Within r²SCAN+rVV10, RhSe6Cl3 (R-3c) is found to have a closest Rh–Se contact distance of 2.49 Å and a closest Se–Cl contact distance of 2.64 Å.

The (10-14) face of LaSb5O12 (R-3m) (terminated by a half-occupied layer of Sb over SbO, from the bulk band edges) was studied in HSE06, where its valence band maximum below the vacuum level equals 7.4 eV.

Within r2SCAN, a neutral Co vacancy in B2 FeCo (Pm-3m) (Co-rich) is found to have an unrelaxed formation energy E_f of 2.22 eV and a variation of the total magnetic moment of -2.2 μB.

Within r²SCAN+rVV10, Li3AmBr6 (C2) is found to have a μ0M of 0.27 T.

NiCaGeSi2 (I4mm) was studied in r2SCAN, where its Vzz at the Si nucleus equals 5.40 ×10²¹ V/m² and its EFG asymmetry (Si) equals 0.15.

TbCu4In (F-43m) was studied in r2SCAN, where its spectral reflectance R(λ) at 450 nm equals 62 %, its spectral reflectance R(λ) at 550 nm equals 70 %, its spectral reflectance R(λ) at 633 nm equals 73 % and its spectral reflectance R(λ) at 650 nm equals 73 %.

Within r2SCAN, KTh2P3O12 (C2/c) is found to have a distance to the convex hull of 0.0 meV per atom, a cohesive energy per atom of 6.31 eV per atom, a ρ of 5.40 g/cc and a DFT+SOC formation energy of -3.142 eV per atom. Experiment gives KTh2P3O12 (monoclinic, Cc) a density of 5.451 g/cm³ (X-ray diffraction).

GaPt9Ti2 (P4/mmm) was studied in r2SCAN, where its modulus of rigidity equals 99.5 GPa, its Young modulus equals 263 GPa, its Poisson ratio (ν) equals 0.32, its ρ equals 17.7 g/cc, its hydrostatic bulk modulus equals 250 GPa and its elastic anisotropy (universal index) equals 0.23.

Within r²SCAN with HSE06 band edges, a Ti substitutional on Al in κ-Al2O3 (site 4a at 0.17 0.03 0) is found to have an ε(+/0) − Ev of 4.30 eV, a donor ionization energy (+/0) of 2.70 eV, an acceptor ionization energy (0/-) of 6.28 eV and an Ec − ε(0/-) of 0.72 eV.

Within r2SCAN, GaRh7 (Fm-3m) is found to have a closest Rh–Ga contact distance of 2.69 Å and a dNN(Rh–Rh) of 2.69 Å.

A Br substitutional on Se (site 3 of 4) in In8Te3Se4S (P3m1) (1 in 12) was studied in SevenNet-l3i5+D3(BJ) (machine-learned potential), where its energy of substitution equals -0.3 eV.

Al2Pd5 (C2/c) was studied in PBEsol, where its V/N equals 14 Å3/atom.

Within HSE06, the (110) surface of NiScON (P4/mmm) (ending in NiScON over NiScON, from the bulk band edges) is found to have a valence band maximum below the vacuum level of 4.2 eV.

Within r²SCAN+rVV10 shifted to the HSE06 gap, FrFe2Se3 (Cmcm) is found to have a real part of the refractive index for E ∥ a at 589 nm of 3.10, a refractive index for 589 nm light polarised parallel to the b-axis of 2.60 and a RI at 589 nm (along c) of 3.22.

Within r2SCAN, C on Si's site next to interstitial O in α-quartz SiO2 (P3221) is found to have an ε(+/0) − Ev of 0.94 eV.

GaCu3Hf2 (R-3m) was studied in OFR2, where its average DOS within approximately ±0.2 eV of the Fermi level equals 0.843 states/eV per atom, its near-EF spin polarization equals 40.38 % and its maximum spin magnetic moment on a single atom equals 0.597 μB.